[mBEEF] HfZrSi4C6 [Cm]: cell volume (24 atoms) = 287.0 Å³
[hybrid DFT (HSE06)] TaNb2Mo3 [P2/m]: volume of the conventional unit cell (6 atoms) = 98.90 Å³
[DFT-PBEsol] In2PAs [Pmn21]: unit cell volume = 214.1 Å³, number of atoms in the cell = 8
[r²SCAN+rVV10] simple cubic Sb: unit-cell volume = 29.23 Å³, number of atoms in the cell = 1, volume per atom = 29.23 Å³